According to DFT (LDA), GaAlP2 (space group P2/m) has a cell volume of 161.2 Å³ and a number of formula units Z of 2.
At the PET-MAD-S 1.6 (machine-learned potential) level, ZrSi3 (space group I4/mmm) shows a cell volume (8 atoms) of 122.9 Å³.
According to AM05, AgCuMgSiSe4 (space group I-4) has a cell volume (16 atoms) of 371.3 Å³ and a volume per atom of 23.20 Å³.
At the DFT-PBEsol level, Heusler Ni2ZrSn shows a cell volume of 241.6 Å³ and a number of atoms in the cell of 16.
According to DFT-r2SCAN, zinc blende LiF has a cell volume (Z = 4) of 78.96 Å³.
According to DFT-r2SCAN, K2ZnB2O5 (space group C2/c) has a cell volume (Z = 4) of 557.2 Å³.
At the DFT-r2SCAN level, Cu2GaBS4 (space group I-4) shows a cell volume of 260.0 Å³, a number of formula units Z of 2 and a volume per atom of 16.25 Å³.
At the r2SCAN+rVV10 level, CaSiS3 (space group Cmce) shows a cell volume (40 atoms) of 931.6 Å³.
At the DFT-HSE06 level, Ti2CPb (space group C2/m) shows a cell volume (Z = 2) of 124.1 Å³.
According to PET-OMAD-S+D3(BJ) (machine-learned potential), SiBiS3 (space group P-31m) has a cell volume (10 atoms) of 224.0 Å³ and a volume per atom of 22.40 Å³.
At the GAM level, Cu2CdGeSe2Te2 (space group C2) shows a cell volume of 455.8 Å³ and a number of formula units Z of 2.
At the DFT-r2SCAN level, YCuO3 (space group Pnma) shows a cell volume of 225.0 Å³ and a number of formula units Z of 4.